First-principles data

| compound | space group | functional | unit-cell volume [Å³] | number of formula units Z |
|---|---|---|---|---|
| Ba2InPrTe5 | Cmc21 | r2SCAN+rVV10 | 1337 | 4 |